Computed values

1. Th₃SnO₇ (thorium tin oxide) (P4/nmm, no. 129): DD-r2SCANH with spin-orbit coupling bandgap difference (lowest direct − fundamental, DD-r2SCANH) 0.47 eV
2. ordered Mg₀.₂₅Cd₀.₇₅S (P4̄3m, no. 215): DD-r2SCANH with spin-orbit coupling bandgap difference (lowest direct − fundamental, DD-r2SCANH) 0.00 eV
3. YBiV₂O₈ (yttrium bismuth vanadium oxide) (I4̄m2, no. 119): DD-r2SCANH with spin-orbit coupling bandgap difference (lowest direct − fundamental, DD-r2SCANH) 0.15 eV
4. InAl3N4 (P-43m): DD-r2SCANH with spin-orbit coupling bandgap difference (lowest direct − fundamental, DD-r2SCANH) 0.00 eV
5. Sr₄ZrN₄ (strontium zirconium nitride) (P1̄, no. 2): DD-r2SCANH with spin-orbit coupling bandgap difference (lowest direct − fundamental, DD-r2SCANH) 0.14 eV